## In2B5P3As4 (R3m)
LDA results
unit cell volume (hexagonal axes): 654.7 Å³
number of formula units Z: 3
volume per atom: 15.59 Å³

## Ba2ScBiO6 (Fm-3m)
PBEsol results
cell volume (Z = 4): 580.9 Å³

## WMoO6 (P4/mmm)
PET-OMAD-S (machine-learned potential) results
volume of the conventional unit cell: 109.7 Å³
number of atoms in the cell: 8
volume per atom: 13.71 Å³

## Sc3TiRh2 (P4mm)
PET-OMat-S (machine-learned potential) results
volume of the conventional unit cell (Z = 1): 112.2 Å³

## NaAlSnS4 (I-4)
LDA results
cell volume (Z = 2): 332.4 Å³

## Cd3GaSbSe2S (Pmm2)
r2SCAN results
unit cell volume: 224.0 Å³
number of atoms in the cell: 8
volume per atom: 28.00 Å³

## Al2GaAs3 (R3)
LDA results
conventional cell volume (hexagonal axes): 804.9 Å³
number of formula units Z: 6

## Rb2HfF6 (I4/m)
PBE0 results
conventional cell volume: 423.0 Å³
number of formula units Z: 2
volume per atom: 23.50 Å³

## Bi4TeSe2 (C2/m)
PET-OMAD-S+D3(BJ) (machine-learned potential) results
unit-cell volume: 408.9 Å³
number of formula units Z: 2
volume per atom: 29.20 Å³

## Li3Ti4SbO12 (R3)
r2SCAN results
unit-cell volume (hexagonal axes): 600.6 Å³
number of formula units Z: 3

## ZrTaMoSi6 (P2)
r2SCAN results
unit cell volume (Z = 1): 132.3 Å³

## ZnMnO3 (C2/m)
r²SCAN+U results
volume of the conventional unit cell (Z = 4): 204.6 Å³

## Ag2ZnSiS4 (I-42m)
r2SCAN results
cell volume: 331.6 Å³
number of formula units Z: 2

## PdAg6Au (P4/mmm)
r2SCAN results
cell volume (8 atoms): 135.5 Å³
volume per atom: 16.94 Å³

## ThOsIrSiP (P4/nmm)
r2SCAN results
volume of the conventional unit cell: 169.2 Å³
number of formula units Z: 2
volume per atom: 16.92 Å³

## SrBi6V4O20 (P-1)
r²SCAN+U results
unit cell volume (Z = 1): 462.2 Å³

## Ti3HfSi4 (Pmmm)
PBEsol results
unit cell volume (8 atoms): 118.8 Å³
volume per atom: 14.85 Å³

## Cd2HgS3 (P3m1)
PBEsol results
volume of the conventional unit cell: 150.4 Å³
number of atoms in the cell: 6

## Mn4Ru3Al (Immm)
PBEsol results
unit cell volume (16 atoms): 199.4 Å³

## Na6SnI8 (Fm-3m)
r²SCAN+rVV10 results
cell volume V (60 atoms): 2084 Å³

## Hf3V8Mn (P-4m2)
PBEsol results
volume of the unit cell: 179.8 Å³
number of atoms in the cell: 12
volume per atom: 14.98 Å³

## Ta2Pd (I4/mmm)
optB86b-vdW results
cell volume V: 100.5 Å³
number of formula units Z: 2

## M'-YTaO4 (P2/c)
r2SCAN results
unit cell volume (12 atoms): 147.2 Å³

## CaPtZn2 (Pnma)
r2SCAN results
volume of the unit cell: 304.3 Å³
number of formula units Z: 4